DFT results

Bi2SnLa6Te3 (space group C2/m) by r²SCAN+rVV10 → band centre from the Fermi level (filled shells, Te 5s) -12.02 eV, electrons per atom (filled shells, Te 5p) 4.4, band centre from the Fermi level (filled shells, Te 5p) -3.80 eV
SrCu2GaS4 (space group I-42m) by r2SCAN → band centre from the Fermi level (filled shells, S 3p) -3.28 eV
PdSb3Se6 (space group P2_1/m) by r²SCAN+rVV10 → band centre from the Fermi level (filled shells, Se 4p) -3.35 eV
VNbCP (space group P-6m2) by r2SCAN → band centre from the Fermi level (filled shells, P 3p) -4.32 eV
Bi2La4SbAs (space group P2/m) by r²SCAN+rVV10 → band centre from the Fermi level (filled shells, As 4s) -9.85 eV, electrons per atom (filled shells, As 4p) 3.9, band centre from the Fermi level (filled shells, As 4p) -1.91 eV
Ag2GaS3 (space group Cc) by r2SCAN → band centre from the Fermi level (filled shells, S 3p) -2.97 eV
Cu2InSeS2 (space group Cc) by r2SCAN → band centre from the Fermi level (filled shells, Se 4p) -3.20 eV, electrons per atom (filled shells, S 3p) 4.8, band centre from the Fermi level (filled shells, S 3p) -3.74 eV
In4AsSe3 (space group I4/mmm) by r²SCAN+rVV10 → band centre from the Fermi level (filled shells, As 4p) -3.25 eV, electrons per atom (filled shells, Se 4p) 4.5, band centre from the Fermi level (filled shells, Se 4p) -3.98 eV
HfY5Sb6 (space group C2/m) by r²SCAN+rVV10 → band centre from the Fermi level (filled shells, Sb 5p) -2.83 eV
U2PH2S (space group P-3m1) by r2SCAN → band centre from the Fermi level (filled shells, H 1s) -4.57 eV, electrons per atom (filled shells, S 3p) 4.4, band centre from the Fermi level (filled shells, S 3p) -4.44 eV
SnPdSe4 (space group P2/m) by r²SCAN+rVV10 → band centre from the Fermi level (filled shells, Se 4p) -3.12 eV
BiGa2Sr (space group P2_1/m) by r²SCAN+rVV10 → band centre from the Fermi level (filled shells, Bi 6p) -1.93 eV
UCr2Se6 (space group C2/m) by r²SCAN+rVV10 → band centre from the Fermi level (filled shells, Se 4p) -2.35 eV
NiTa2Se4S2 (space group C2/m) by r²SCAN+rVV10 → band centre from the Fermi level (filled shells, S 3p) -3.85 eV
Mo2Y2Si2C (space group C2/m) by r2SCAN → band centre from the Fermi level (filled shells, C 2p) -3.43 eV
MnHfAs2 (space group P-3m1) by r2SCAN → band centre from the Fermi level (filled shells, As 4p) -3.72 eV
La4Ge2C (space group Cmce) by r2SCAN → band centre from the Fermi level (filled shells, Ge 4p) -1.28 eV, electrons per atom (filled shells, C 2p) 3.1, band centre from the Fermi level (filled shells, C 2p) -1.58 eV
Au2AgSiTe4 (space group I-42m) by r²SCAN+rVV10 → band centre from the Fermi level (filled shells, Te 5s) -11.66 eV, electrons per atom (filled shells, Te 5p) 4.4, band centre from the Fermi level (filled shells, Te 5p) -3.20 eV
AgPrAs2 (space group Pnma) by r2SCAN → band centre from the Fermi level (filled shells, As 4p) -2.72 eV
Y6SbAs2P3 (space group C2/m) by r2SCAN → band centre from the Fermi level (filled shells, As 4s) -10.29 eV, electrons per atom (filled shells, As 4p) 4.0, band centre from the Fermi level (filled shells, As 4p) -2.17 eV, electrons per atom (filled shells, P 3p) 4.0, band centre from the Fermi level (filled shells, P 3p) -2.44 eV
Sc4LaTe6 (space group Cmcm) by r²SCAN+rVV10 → band centre from the Fermi level (filled shells, Te 5s) -12.32 eV, electrons per atom (filled shells, Te 5p) 4.6, band centre from the Fermi level (filled shells, Te 5p) -3.96 eV